First-principles data

RuLa2Si2 (C2/m) was studied in r2SCAN (remark: metallic, and in good metals electrons carry most of the heat), where its Debye temperature equals 285 K and its minimum lattice thermal conductivity equals 0.63 W/(m K).